| Formula | Symmetry | Case | Method | Remark | Trap level E_t − E_v (+1/−1) [eV] | Trap depth E_c − E_t (+1/−1) [eV] |
|---|---|---|---|---|---|---|
| cesium erbium cadmium telluride CsErCdTe3 | No. 63 | fluorine on the tellurium site, site 8f at 0 0.38 0.54 | DFT-HSE06 | further charges may be stable; 4f levels left out | 1.41 | 0.79 |